DFT results

* TiVPtS6 (space group Cm, no. 8): vdW-DF-cx total magnetic moment per atom 0.1 Bohr magnetons per atom
* Zr3TiN (space group C2/m, no. 12): r²SCAN total magnetic moment per atom 0.0 Bohr magnetons per atom
* LiMn2I6 (space group P-31m, no. 162): r2SCAN+U+rVV10 total magnetic moment per atom 1.0 Bohr magnetons per atom
* LaCoGe3 (space group I4mm, no. 107): vdW-DF3-opt2 total magnetic moment per atom 0.0 Bohr magnetons per atom